## ScVRu<sub>2</sub> in P4/mmm, tetragonal
r²SCAN results
states at the Fermi level per eV per atom of its element (Sc 3d): 0.15
states at the Fermi level per eV per atom of its element (V 3d): 0.50
states at the Fermi level per eV per atom of its element (Ru 4d): 0.16

## CaSn<sub>2</sub>F<sub>6</sub> in C2/c, monoclinic, 300 K
r²SCAN results
lattice thermal conductivity: 1.3 W/(m K)
isotopically pure lattice thermal conductivity: 1.3 W/(m K)
lattice thermal conductivity in 100 nm grains: 1.2 W/(m K)
lattice thermal diffusivity: 0.56 mm²/s
isochoric heat capacity: 2.34 MJ/(m³ K)
heat capacity weighted anharmonic linewidth percent of frequency: 7.5

## ZnCr<sub>2</sub>O<sub>7</sub> in P2<sub>1</sub>, monoclinic
r²SCAN results
electron Frohlich coupling: 7.10
hole Frohlich coupling: 6.21
mean longitudinal polar phonon: 41 meV

## CdCN<sub>2</sub> in R-3m, rhombohedral
DD-r2SCANH results
calculated band gap: 4.36 eV

## Bi2Se2Te in Immm
r²SCAN results
density: 6.745 g/cm³
mean distance to the nearest neighbour: 2.968 Å
lattice constant a: 4.292 Å
lattice constant b: 5.841 Å
lattice constant c: 13.82 Å
mean distance from the Bi site to its 6 nearest neighbours: 2.999 Å
measured: Bi2Se2Te (skippenite, R-3m): density 7.94 g/cm³ (calculated from X-ray cell)

## IrGa<sub>2</sub>Al in Cmcm, orthorhombic
r²SCAN results
wavelength (dip in reflectance): 650 nm
reflectance (dip in reflectance): 44 %

## KNaCeF6 in P-3
r²SCAN results
mean Bader basin volume (K): 18.3 Å³
mean Bader basin volume (Na): 8.7 Å³
mean Bader basin volume (Ce): 13.9 Å³
mean Bader basin volume (F): 14.3 Å³

## Sr2AuAs in Fm-3m
r2SCAN + SOC results
remark: The undoped crystal's own electrons and holes change the coefficient by 10 μV/K or more up to 10¹⁸ per cm³ at 600 K and up to 10¹⁹ at 900 K, and the second set's often at heavier doping and lower temperature too. Those values hang on the gap, and on giving electrons and holes the same relaxation time. r2SCAN usually makes a gap too narrow. HSE06 gives these bands a gap of 0.72 eV
undoped conductivity over relaxation time (600 K): 0.032 ×10¹⁸ per Ω m s
undoped conductivity over relaxation time (900 K): 0.52 ×10¹⁸ per Ω m s

## RbMo6Se7 in R-3, no. 148
HSE06 results
calculated band gap: 0.00 eV

## Sc<sub>2</sub>ZnSb in Amm2, orthorhombic
GGA-PBEsol results
density of states within about 0.2 eV of the Fermi level: 0.760 states/eV per atom
mean Fermi velocity: 3.091 10⁵ m/s
shear modulus (Hill average): 44.37 GPa
Young's modulus (Hill average): 112.7 GPa
Drude plasma energy (mean over directions): 3.136 eV
resistivity times mean free path, ρλ (mean over directions): 16.91 10⁻¹⁶ Ω m²

## C<sub>6</sub>H<sub>4</sub>CuN<sub>5</sub> in P-1, triclinic
r2SCAN + SOC results
remark: The holes are so heavy that they may hop rather than move in bands, which the calculation assumes
undoped conductivity over relaxation time (best conducting, 900 K): 6.4e-05 ×10¹⁸ per Ω m s
undoped conductivity over relaxation time (second, 900 K): 4.6e-05 ×10¹⁸ per Ω m s
undoped conductivity over relaxation time (third, 900 K): 2.4e-05 ×10¹⁸ per Ω m s

## Mg<sub>5</sub>Bi in Cmmm, orthorhombic
r²SCAN results
width of hyperbolic range: 0.00 eV
mean interband ε2 from 800 to 2500 nm: 44

## CsSeS in P-1, triclinic
r2SCAN+rVV10 results
nearest neighbours (Se–S): 2.19 Å
nearest neighbours (Cs–S): 3.50 Å

## TiFeGa<sub>5</sub> in P4/mmm, tetragonal
r²SCAN results
electrons per atom (filled shells, Ti 3d): 3.0
band centre from the Fermi level (filled shells, Ti 3d): -2.19 eV
electrons per atom (filled shells, Fe 3d): 7.0
band centre from the Fermi level (filled shells, Fe 3d): -2.37 eV
electrons per atom (filled shells, Ga 4s): 1.1
band centre from the Fermi level (filled shells, Ga 4s): -7.14 eV

## BaDy<sub>2</sub>CoO<sub>5</sub> in Immm, orthorhombic
HSE06 results
remark: 4f moments left out
sizes of the largest moments within atomic spheres (Co): 2.47 μB

## AgZnGaS3 in Cm, Mg on Ga's site, in the growth that favours it most
r2SCAN with HSE06 band edges results
remark: further charges may be stable
formation energy with Fermi level at valence band top (charge -1): 0.94 eV